FeIr7 in Fm-3m / r²SCAN / volume 14.0 Å³ per atom
Ac2NI2Cl in Ibam / r²SCAN+rVV10 / field gradient Vzz (I) -7.17 ×10²¹ V/m² / field gradient's asymmetry (I) 0.92 / quadrupole coupling size (I) 119 MHz / highest NQR line (I) 32.0 MHz / field gradient Vzz (Cl) 3.38 ×10²¹ V/m² / field gradient's asymmetry (Cl) 0.28